DFT results

compound  space group  case  functional  remark  result
SrB2C2  I4/mcm, tetragonal  holes  r²SCAN with spin–orbit coupling  The undoped crystal's own electrons and holes change the coefficient by 10 μV/K or more up to 10¹⁸ per cm³ at 600 K and up to 10¹⁹ at 900 K, and the second set's often at heavier doping and lower temperature too. Those values hang on the gap, and on giving electrons and holes the same relaxation time. r2SCAN usually makes a gap too narrow. HSE06 gives these bands a gap of 0.85 eV  Seebeck coefficient (1e+18 cm⁻³ doping, 300 K) 562 μV/K; Seebeck coefficient (1e+19 cm⁻³ doping, 300 K) 365 μV/K; Seebeck coefficient (1e+20 cm⁻³ doping, 300 K) 182 μV/K; Seebeck coefficient (1e+21 cm⁻³ doping, 300 K) 79 μV/K
ordered Cs0.5K0.5GeH3  Pm, monoclinic  on the lattice of RbKGe2H6  r2SCAN meta-GGA  -  compression modulus 17 GPa
MgZn4Te5  I-4  -  r2SCAN meta-GGA  -  mean high-frequency relative permittivity 7.151; orientationally averaged refractive index in the long-wavelength limit 2.674
vanadium boride VB3  R-3m, rhombohedral  -  vdW-DF  -  V/N 8.8 Å^3/atom
IrP3(110)/CuInS2(110) interface  -  -  r²SCAN+rVV10  -  work of separation 1.61 J/m^2; shortest interfacial contact distance 2.26 Å; interfacial dipole -0.659 eV
ZnAlPSe  R3m, rhombohedral  -  HSE06 hybrid DFT  -  lowest zone-center optical phonon frequency (negative if imaginary) 83.16 cm-1
LiCoUS3  P21/m  -  r2SCAN meta-GGA  -  V/N 18.9 Å^3/atom
AuAl intermetallic  P21/m, monoclinic  -  DFT-LDA  -  DOS near EF (about ±0.2 eV) 0.236 states/eV per atom
nickeline (NiAs)  P63/mmc  +3% biaxial strain in the (10-10) plane, other dimensions held  revTPSS  -  DOS near EF (about ±0.2 eV) 0.580 states/eV per atom; avg. Fermi velocity vF 5.475 10⁵ m/s; strain energy per atom 23.06 meV atom⁻¹; ⟨σ∥⟩ (tension positive) 8.395 GPa
RbIrF6 (rubidium hexafluoroiridate(V))  R-3m, rhombohedral  -  r2SCAN meta-GGA  -  largest sphere-integrated spin magnetisation 0.91 Bohr magnetons
TaSi3Ge4  Pm, monoclinic  -  HSE06 hybrid DFT  -  E_form 0.41 eV/atom
Mg5In6Bi intermetallic  Immm, orthorhombic  -  r2SCAN meta-GGA  -  E_form -0.08 eV/atom
TaN(11-20) (P-62m)/orthorhombic BaTiO3(100) interface  -  -  r²SCAN+rVV10 with HSE06 band edges  this method failed a lab check: a barrier's change between two metals on one substrate  n-type Schottky barrier height 0.65 eV; p-type Schottky barrier height 2.87 eV
lanthanum molybdenum oxide La2Mo2O7  I41/a, tetragonal  -  r²SCAN+U  -  average QTAIM atomic volume of La 17.8 Å³; average QTAIM atomic volume of Mo 11.1 Å³; average QTAIM atomic volume of O 13.2 Å³
EuGaSn intermetallic  P63/mmc, hexagonal  -  r2SCAN meta-GGA  -  average Bader charge of Eu 1.26 e; average Bader charge of Ga -0.43 e; average Bader charge of Sn -0.83 e
Zr4In2CO  P-3m1, trigonal  -  r2SCAN meta-GGA  -  electronic density of states at the Fermi level N(EF) 0.49 per eV per atom